Crystal & Space group & Case & Theory & Volume per atom [Å^3/atom] \\
\hline
scandium copper indium oxide Sc$_{2}$CuInO$_{5}$ & P3m1 & pressurized to 9 GPa & GGA-PBEsol & 11.0 \\